Crystal; Symmetry; Functional; Result
Al2LuYO6; P-3m1, trigonal; PBEsol; volume of the unit cell (Z = 1) 114.8 Å³
NaAg3Br3I; P4/mmm; SG4; "volume of the unit cell 196.8 Å³; number of atoms in the cell 8"
Na2C2; I4/mmm; r2SCAN; "volume of the unit cell 152.3 Å³; number of atoms in the cell 8"
NiClI; R3m, rhombohedral; PET-OMat-S+D3(BJ) (machine-learned potential); volume of the unit cell (hexagonal axes, Z = 3) 208.7 Å³